DFT results

## tetragonal Pr₃Si₆N₁₁ (P4bm, No. 100)
DFT (r2SCAN) results
dimensionless Fröhlich coupling strength for electrons: 1.63
Eb (electron polaron): 116 meV
electron effective mass including polaronic renormalisation: 1.2 m₀
Frohlich coupling strength for holes: 2.19
binding energy E_pol of a hole polaron: 156 meV
h⁺ polaron eff. mass: 2.3 m₀

## hexagonal Y₃CuSnS₇ (P6₃, No. 173), +1% equibiaxial strain in (0001)
DFT (PBEsol) results
energy relative to the unstrained structure: 0.928 meV atom⁻¹
average in-plane stress (σxx + σyy)/2 (tensile > 0): 0.718 GPa

## monoclinic Sc₂AgSn₃ (C2/c, No. 15)
DFT (r2SCAN) results
imaginary dielectric function ε2 (interband only) at 0.5 eV: 66
imaginary dielectric function ε2 (interband only) at 0.75 eV: 49
imaginary dielectric function ε2 (interband only) at 1 eV: 46
imaginary dielectric function ε2 (interband only) at 1.25 eV: 42
imaginary dielectric function ε2 (interband only) at 1.5 eV: 37
imaginary dielectric function ε2 (interband only) at 2 eV: 26

## monoclinic Pd₂Cu₂Ag₂Au (C2/m, No. 12)
DFT (r2SCAN) results
principal component of the electric field gradient at the palladium site: -1.61 ×10²¹ V/m²
abs(CQ) for Pd: 25.8 MHz
highest-frequency Pd NQR line: 7.73 MHz
principal component of the electric field gradient at the copper site: -0.28 ×10²¹ V/m²
(Vxx − Vyy)/Vzz at the Cu site: 0.36

## tetragonal ordered CuGa₀.₅Al₀.₅S₂ (I4̄, No. 82)
hybrid DFT (HSE06) results
calculated Eg^dir: 2.61 eV

## SnGeO3 (R-3), electrons
HSE06 + SOC results
Seebeck coefficient at 900 K and a carrier concentration of 1e+18 cm⁻³: -732 μV K⁻¹
Seebeck coefficient at 900 K and a carrier concentration of 1e+19 cm⁻³: -534 μV K⁻¹
Seebeck coefficient at 900 K and a carrier concentration of 1e+20 cm⁻³: -335 μV K⁻¹
Seebeck coefficient at 900 K and a carrier concentration of 1e+21 cm⁻³: -140 μV K⁻¹

## CdAt2 (R-3m), sheet, 2 layers
r2SCAN+D3(BJ) results
cleavage energy Ecl: 0.23 J m⁻²

## Cs4TlPb2BiO6 (P21), temperature: 300
Boltzmann equation in r2SCAN results
r²SCAN-calculated mean κph at 300 K: 0.59 W/mK
κ_lat along the lowest-conductivity axis (T = 300 K, BTE, r²SCAN): 0.53 W/mK
max/min LTC anisotropy at 300 K (DFT-r2SCAN + BTE): 1.24
mean fractional phonon linewidth at T = 300 K from r²SCAN Boltzmann transport calculations: 7.97 %
wave-like tunneling fraction of the lattice thermal conductivity at 300 K from the Boltzmann transport equation with r2SCAN: 31.72 %

## SmVO4 (I41/amd), at 600 K
DFT (r2SCAN) results
grain-interior phonon thermal conductivity parallel to a at 100 nm grain size: 3.2 W/mK
κL along b in a single 100 nm grain: 3.2 W/mK
lattice thermal conductivity κL of an individual 100 nm crystallite along the c axis: 4.2 W/mK

## cubic KMgF₃(100) on a cubic AlP(110) substrate, fit 2
r2SCAN+rVV10 with HSE06 band edges results
valence band discontinuity ΔEv (positive if higher in KMgF₃): -5.29 eV
conduction band discontinuity ΔEc (positive if higher in KMgF₃): 2.24 eV

## triclinic CuHgF₅ (P1̄, No. 2)
DFT (PBEsol) results
maximum site-projected spin moment: 0.867 μ_B

## InAuSb (F-43m), on the lattice of InNiSb
WC results
density of electronic states g(E) within roughly 0.2 eV on either side of the Fermi level: 0.526 states/eV per atom
average Fermi velocity: 7.879 10⁵ m/s